{"compound": "Sc₆As₂S", "space_group": "#12", "method": "r²SCAN", "net moment m per formula unit [Bohr magnetons]": 0.00}
{"compound": "IrBe2", "space_group": "I4/mmm", "method": "rev-vdW-DF2", "net moment m per formula unit [Bohr magnetons]": 0.00}
{"compound": "YNpH₄", "space_group": "#123", "method": "LDA", "remark": "another spin order may be lower", "net moment m per formula unit [Bohr magnetons]": 3.92}
{"compound": "MnCoB₂", "space_group": "#119", "method": "PBE", "remark": "another spin order may be lower", "net moment m per formula unit [Bohr magnetons]": 1.48}